First-principles data

## Fe1 Li3 O12 V4 [#5]
r2SCAN+U results
volume: 11.5 Å³/atom

## Br1 Cl1 N1 Y2 [#156]
r2SCAN+rVV10 results
volume: 21.3 Å³/atom

## Cu2 Ga3 Sr2 [#12]
r²SCAN results
volume: 21.1 Å³/atom

## Ba12Pt2Bi5 [C2/m]
r2SCAN+rVV10 results
volume: 48.7 Å³/atom

## Cl3 F1 Mn1 Tl2 [#71]
vdW-DF2 results
remark: not the ground state
volume: 26.6 Å³/atom

## Se2 Zn1 [#113]
r2SCAN+rVV10 results
volume: 24.1 Å³/atom

## Ca1 I6 Rb1 Sb1 [#149], under biaxial strain of +0.75% in the (0001) plane
SG4 results
volume: 49.1 Å³/atom

## C17H13AgClN3S [P-1]
r2SCAN+rVV10 results
volume: 10.5 Å³/atom